Formula; Space group; expt.; Method; Result
YAlGeO5; C2/c; -; DFT (r2SCAN); "band gap pressure coefficient 54.6 meV/GPa; calculated slope of E_g versus the natural logarithm of volume -7.61 eV; calculated logarithmic volume derivative of the minimum direct bandgap -7.47 eV; bulk modulus (K) 140 GPa"
Nb2ORb4S10; Pca21, No. 29; -; r2SCAN+rVV10; "band gap pressure coefficient -26.3 meV/GPa; calculated slope of E_g versus the natural logarithm of volume 0.54 eV; calculated logarithmic volume derivative of the minimum direct bandgap 0.54 eV; bulk modulus (K) 20.5 GPa"
BCaO5Ta; C2/c, No. 15; -; DFT (r2SCAN); "band gap pressure coefficient 13.7 meV/GPa; calculated slope of E_g versus the natural logarithm of volume -2.15 eV; calculated logarithmic volume derivative of the minimum direct bandgap -1.56 eV; bulk modulus (K) 157 GPa"
MgTe; Fm-3m, No. 225; -; r2SCAN+rVV10; "band gap pressure coefficient 11.5 meV/GPa; calculated slope of E_g versus the natural logarithm of volume -0.59 eV; calculated logarithmic volume derivative of the minimum direct bandgap -3.37 eV; bulk modulus (K) 51.7 GPa"
Na8Sb4Sn; Fd-3m, No. 227; -; r2SCAN+rVV10; "band gap pressure coefficient -9.7 meV/GPa; calculated slope of E_g versus the natural logarithm of volume 0.21 eV; calculated logarithmic volume derivative of the minimum direct bandgap 0.31 eV; bulk modulus (K) 21.6 GPa"
AlCl4Sb2Se2; P-1, No. 2; -; r2SCAN+rVV10; "band gap pressure coefficient -64.3 meV/GPa; calculated slope of E_g versus the natural logarithm of volume 0.87 eV; calculated logarithmic volume derivative of the minimum direct bandgap 0.53 eV; bulk modulus (K) 13.6 GPa"
N3Sr2W; P-1, No. 2; -; DFT (r2SCAN); "band gap pressure coefficient -11.7 meV/GPa; calculated slope of E_g versus the natural logarithm of volume 1.01 eV; calculated logarithmic volume derivative of the minimum direct bandgap 1.11 eV; bulk modulus (K) 86.3 GPa"
LaO3Yb; Pnma, No. 62; -; DFT (r2SCAN); "band gap pressure coefficient 0.7 meV/GPa; calculated slope of E_g versus the natural logarithm of volume -0.10 eV; calculated logarithmic volume derivative of the minimum direct bandgap -0.15 eV; relative change in magnetic moment per unit volumetric strain, (dM/M)/(dV/V) 0.01; bulk modulus (K) 150 GPa"
Ni2In-type BaF2; -; bulk modulus = 67 GPa (Ni2In type); DFT (r2SCAN); "band gap pressure coefficient -37.3 meV/GPa; calculated slope of E_g versus the natural logarithm of volume 2.17 eV; calculated logarithmic volume derivative of the minimum direct bandgap 2.19 eV; bulk modulus (K) 58.2 GPa"
Ba3Sn2P4; P21/c; -; r2SCAN+rVV10; "band gap pressure coefficient -24.8 meV/GPa; calculated slope of E_g versus the natural logarithm of volume 1.06 eV; calculated logarithmic volume derivative of the minimum direct bandgap 1.68 eV; bulk modulus (K) 42.8 GPa"
Ag2ZrSe2S; C2/m; -; DFT (r2SCAN); "band gap pressure coefficient -47.2 meV/GPa; calculated slope of E_g versus the natural logarithm of volume 1.66 eV; calculated logarithmic volume derivative of the minimum direct bandgap 1.60 eV; bulk modulus (K) 35.2 GPa"
Br2Ca6IN3; P-3m1, No. 164; -; DFT (r2SCAN); "band gap pressure coefficient -29.6 meV/GPa; calculated slope of E_g versus the natural logarithm of volume 1.73 eV; calculated logarithmic volume derivative of the minimum direct bandgap 1.56 eV; bulk modulus (K) 58.6 GPa"
ordered MgSe0.8S0.2; Immm, No. 71; -; DFT (r2SCAN); "band gap pressure coefficient 26.3 meV/GPa; calculated slope of E_g versus the natural logarithm of volume -1.80 eV; calculated logarithmic volume derivative of the minimum direct bandgap -1.83 eV; bulk modulus (K) 68.5 GPa"
PtAuTeO6; C2/c; -; DFT (r2SCAN); "band gap pressure coefficient 16.9 meV/GPa; calculated slope of E_g versus the natural logarithm of volume -1.75 eV; calculated logarithmic volume derivative of the minimum direct bandgap -1.85 eV; relative change in magnetic moment per unit volumetric strain, (dM/M)/(dV/V) -0.21; bulk modulus (K) 104 GPa"
LiBi3O4Br2; Amm2; -; DFT (r2SCAN); "band gap pressure coefficient -10.0 meV/GPa; calculated slope of E_g versus the natural logarithm of volume 0.41 eV; calculated logarithmic volume derivative of the minimum direct bandgap -0.36 eV; bulk modulus (K) 41.4 GPa"
Mo2NbO6; P42nm, No. 102; -; r2SCAN+U; "band gap pressure coefficient -6.4 meV/GPa; calculated slope of E_g versus the natural logarithm of volume 1.48 eV; calculated logarithmic volume derivative of the minimum direct bandgap 1.62 eV; relative change in magnetic moment per unit volumetric strain, (dM/M)/(dV/V) 0.30; bulk modulus (K) 232 GPa"